DFT results

r2SCAN run on HfO2 (Pca21), La on Hf's site next to Mg on Hf's site (remark: the host may rearrange around Mg_Hf(0)) finished: binding energy E_b for La(Hf)⁻ + Mg(Hf)⁰ → (La(Hf)-Mg(Hf))⁻ (positive if bound) = 1.09 eV
r2SCAN run on In3Al3P2Sb4 (P3m1) finished: softest optical mode frequency at q = 0 (negative if unstable) = 29.13 cm⁻¹
r2SCAN+U run on MgCrP4O12 (No. 15) finished: hole effective density of states (Nv) at 300 K = 7.1e+20 cm^-3, valence-band separation E_v1 − E_v2 within the VBM spin channel = 0.00 eV
DD-RSH-CAM run on CsRbLa2O4 (P-6m2), -2% uniaxial strain along [1-100] finished: optical absorption threshold at 10 per micron = 6.655 eV, optical reflectance for 589 nm light = 8.691 %, refractive index at a wavelength of 589 nm = 1.836, imaginary refractive index (589 nm) = 0.000, refractive index at a wavelength of 193 nm = 2.260, imaginary refractive index (193 nm) = 0.096
r2SCAN run on AgAl3As2Te2 (No. 115) finished: r2SCAN-calculated ε_inf = 8.00
r2SCAN run on V2W3Mo2 (No. 12) finished: density of electronic states at ε_F = 0.46 per eV per atom
r2SCAN run on BaMn2O4(O2)2 (No. 70) finished: theoretical E_g = 0.8 eV
r2SCAN with spin–orbit coupling run on BiSc3S6 (No. 11), electron transport finished: Seebeck coefficient α for a doping density of 1e+18/cm³ at 300 K = -551 μV K⁻¹, Seebeck coefficient α for a doping density of 1e+19/cm³ at 300 K = -355 μV K⁻¹, Seebeck coefficient α for a doping density of 1e+20/cm³ at 300 K = -177 μV K⁻¹, Seebeck coefficient α for a doping density of 1e+21/cm³ at 300 K = -57 μV K⁻¹
r2SCAN run on Ba3Ca4H12Br2 (P-6) finished: G-modulus = 25 GPa, Young's modulus E = 62 GPa
r2SCAN run on CaYCuTeS2 (No. 63) finished: ∂E_g/∂p = 17.6 meV/GPa, theoretical band gap volume deformation potential = -0.77 eV, theoretical derivative of the smallest direct gap with respect to ln V = -0.77 eV, bulk modulus = 44.0 GPa
r2SCAN run on BiAlGeO5 (No. 55) finished: G-modulus = 92.1 GPa, Young's modulus E = 236 GPa, ν = 0.28, mass density = 7.19 g/cm^3, bulk modulus = 175 GPa, universal anisotropy index (5G_V/G_R + K_V/K_R − 6) = 0.14
r2SCAN+U run on Sr2MnGaO5 (Ima2), at 600 K finished: lattice thermal conductivity κ_L in the a direction = 1.8 W/m·K, κ_L,b = 2.1 W/m·K, κ_L along c = 2.4 W/m·K